First-principles data

Cu2Ni3 (space group I4/mmm) by DFT-r2SCAN (remark: the magnetic order is undecided) => maximum on-site magnetic moment 0.82 Bohr magnetons, saturation magnetic polarisation Js 0.45 T, absolute spin polarisation at the Fermi level 62 %, min(E_non-FM) − EFM 0.0 meV per magnetic atom
Cl6CuNaRe (space group P21) by r2SCAN+rVV10 => maximum on-site magnetic moment 1.72 Bohr magnetons, saturation magnetic polarisation Js 0.00 T, min(E_non-FM) − EFM -10 meV per magnetic atom
Co9Cu3O16 (space group C222) by r2SCAN+U => maximum on-site magnetic moment 2.45 Bohr magnetons, saturation magnetic polarisation Js 0.00 T, min(E_non-FM) − EFM -15 meV per magnetic atom
SrRu2O6 (space group P-31m) by DFT-r2SCAN => maximum on-site magnetic moment 1.41 Bohr magnetons, saturation magnetic polarisation Js 0.00 T, min(E_non-FM) − EFM -202.2 meV per magnetic atom [experiment: ordered moment = 1.3 μB (for Ru)]
BrCrTe (space group Pmmn) by r2SCAN+rVV10 (remark: the magnetic order is undecided) => maximum on-site magnetic moment 3.06 Bohr magnetons, saturation magnetic polarisation Js 0.45 T, absolute spin polarisation at the Fermi level 66 %, min(E_non-FM) − EFM 1 meV per magnetic atom
F5NiRb2 (space group P4/mmm) by r2SCAN+U => maximum on-site magnetic moment 0.91 Bohr magnetons, saturation magnetic polarisation Js 0.00 T, min(E_non-FM) − EFM -73 meV per magnetic atom
Cu2ZnPtO4 (space group Cmmm) by r2SCANh => maximum on-site magnetic moment 0.66 Bohr magnetons, saturation magnetic polarisation Js 0.00 T, min(E_non-FM) − EFM -8 meV per magnetic atom
BiCaFeO4 (space group Pca21) by r2SCAN+U => maximum on-site magnetic moment 3.87 Bohr magnetons, saturation magnetic polarisation Js 0.00 T, min(E_non-FM) − EFM -169 meV per magnetic atom
L10 MnGa (space group P4/mmm) by DFT-r2SCAN => maximum on-site magnetic moment 3.44 Bohr magnetons, saturation magnetic polarisation Js 0.00 T, absolute spin polarisation at the Fermi level 0.00 %, min(E_non-FM) − EFM -73 meV per magnetic atom [experiment: MnGa (L1_0, P4/mmm): saturation magnetisation = 0.78 T]
Ta2Mn3Ir (space group R-3m) by DFT-r2SCAN => maximum on-site magnetic moment 2.95 Bohr magnetons, saturation magnetic polarisation Js 0.00 T, absolute spin polarisation at the Fermi level 0.00 %, min(E_non-FM) − EFM -63 meV per magnetic atom
FeMg3O20Ru3Sb2Te (space group Cmm2) by DFT-r2SCAN (remark: the magnetic order is undecided) => maximum on-site magnetic moment 3.51 Bohr magnetons, saturation magnetic polarisation Js 0.12 T, min(E_non-FM) − EFM 0.0 meV per magnetic atom
CrOF (space group P-3) by r2SCAN+U+rVV10 => maximum on-site magnetic moment 2.39 Bohr magnetons, saturation magnetic polarisation Js 0.00 T, min(E_non-FM) − EFM -27 meV per magnetic atom
La2MgMn2P2N2 (space group I4/mmm) by DFT-r2SCAN => maximum on-site magnetic moment 3.75 Bohr magnetons, saturation magnetic polarisation Js 0.00 T, absolute spin polarisation at the Fermi level 0.00 %, min(E_non-FM) − EFM -500 meV per magnetic atom
Li2Y2FeS5 (space group Cm) by DFT-r2SCAN (remark: the magnetic order is undecided) => maximum on-site magnetic moment 3.25 Bohr magnetons
B6Os7U4 (space group Im-3m) by DFT-r2SCAN => maximum on-site magnetic moment 0.75 Bohr magnetons, saturation magnetic polarisation Js 0.13 T, absolute spin polarisation at the Fermi level 27 %, min(E_non-FM) − EFM 39 meV per magnetic atom
C19Ca4V9 (space group Cmmm) by DFT-r2SCAN (remark: the magnetic order is undecided) => maximum on-site magnetic moment 0.24 Bohr magnetons, saturation magnetic polarisation Js 0.05 T, absolute spin polarisation at the Fermi level 8 %, min(E_non-FM) − EFM -1 meV per magnetic atom
MgNiO6ScTa (space group R3) by r2SCAN+U => maximum on-site magnetic moment 1.70 Bohr magnetons, saturation magnetic polarisation Js 0.00 T, min(E_non-FM) − EFM -2 meV per magnetic atom
YFeAl4 (space group P21/m) by DFT-r2SCAN => maximum on-site magnetic moment 1.85 Bohr magnetons, saturation magnetic polarisation Js 0.00 T, absolute spin polarisation at the Fermi level 0.00 %, min(E_non-FM) − EFM -104 meV per magnetic atom
Mn7MoSb4 (space group P4mm) by DFT-r2SCAN (remark: the magnetic order is undecided) => maximum on-site magnetic moment 4.20 Bohr magnetons, saturation magnetic polarisation Js 0.03 T, absolute spin polarisation at the Fermi level 8 %, min(E_non-FM) − EFM -52 meV per magnetic atom
face-centered cubic nickel by DFT-r2SCAN => maximum on-site magnetic moment 0.82 Bohr magnetons, saturation magnetic polarisation Js 0.83 T, absolute spin polarisation at the Fermi level 76 %, min(E_non-FM) − EFM 92 meV per magnetic atom [experiment: ordered moment = 0.6 μB (fcc, for Ni, 0 K, neutron diffraction), saturation magnetisation = 0.6 T (polycrystal)]
Y2NbS5 (space group Pnma) by r2SCAN+rVV10 => maximum on-site magnetic moment 0.64 Bohr magnetons, saturation magnetic polarisation Js 0.07 T, absolute spin polarisation at the Fermi level 100 %, min(E_non-FM) − EFM 9 meV per magnetic atom
IrNi6 (space group C2) by DFT-r2SCAN => maximum on-site magnetic moment 0.90 Bohr magnetons, saturation magnetic polarisation Js 0.79 T, absolute spin polarisation at the Fermi level 64 %, min(E_non-FM) − EFM 16 meV per magnetic atom
Fe5Ni3 (space group Cmmm) by DFT-r2SCAN => maximum on-site magnetic moment 3.01 Bohr magnetons, saturation magnetic polarisation Js 2.10 T, absolute spin polarisation at the Fermi level 58 %, min(E_non-FM) − EFM 139 meV per magnetic atom [experiment: Fe0.625Ni0.375 (alloy): saturation moment per atom = 1.914 μB (2 K, mean moment, mainly fcc)]
Ti4Fe3Rh (space group P4/mmm) by DFT-r2SCAN => maximum on-site magnetic moment 1.48 Bohr magnetons, saturation magnetic polarisation Js 0.11 T, absolute spin polarisation at the Fermi level 46 %